Calculated properties

AuSbTe (space group C2/c) was studied in r2SCAN+rVV10, where its elastic stiffness constant C11 equals 89.3 GPa, its elastic stiffness constant C12 equals 33.4 GPa, its elastic stiffness constant C13 equals 14.5 GPa, its elastic stiffness constant C22 equals 46.7 GPa, its elastic stiffness constant C23 equals 10.9 GPa and its elastic stiffness constant C33 equals 110 GPa.